Computed values

Within r2SCAN, the (210) surface of Ni2ZrSn [Fm-3m] (no spin) is found to have a surface energy γ of 1.78 J m⁻².

Within r2SCAN, the (331) surface of half-Heusler MgCuSn is found to have a surface energy γ of 1.03 J m⁻².

Within HSE06, the (110) surface of orthorhombic Mg3Pd3Ga2 [#63] (film thickness 7.7 Å) (remark: doubtful: it includes the strain energy of another functional's geometry) is found to have a surface energy γ of 1.07 J m⁻².

Within HSE06, the (010) surface of TiAlV2C4 [C2/m] (7.4 Å film) (remark: doubtful: it includes the strain energy of another functional's geometry) is found to have a surface energy γ of 3.26 J m⁻².

The (110) surface of cubic MnCoPtGa [#216] (film thickness 6.3 Å) was studied in HSEsol (remark: doubtful: it includes the strain energy of another functional's geometry), where its surface energy γ equals 1.92 J m⁻².

Within r²SCAN+rVV10, the (211) surface of tetragonal PbLa2Se4 [#122] is found to have a surface energy γ of 0.72 J m⁻².

Within r2SCAN, the (321) surface of filled beta-Mn-type Mo3Pt2N is found to have a surface energy γ of 2.72 J m⁻².

Within r²SCAN+rVV10, the (110) surface of monoclinic Cs4BeBiAs [#11] is found to have a surface energy γ of 0.21 J m⁻².

The (100) surface of tetragonal Ru2CoNiAl4 [#139] (film thickness 10.4 Å) was studied in rev-vdW-DF2 (remark: doubtful: it includes the strain energy of another functional's geometry), where its surface energy γ equals 2.31 J m⁻².

Within r2SCAN, the (10-16) surface of 4H-InSb [#186] is found to have a surface energy γ of 0.49 J m⁻².

The (110) surface of orthorhombic TlPS3 [#71] (film thickness 10.2 Å) was studied in PBEsol, where its surface energy γ equals 0.07 J m⁻².

Within r²SCAN+U, the (101) surface of tetragonal Ni2ThO4 [#129] is found to have a surface energy γ of 1.06 J m⁻².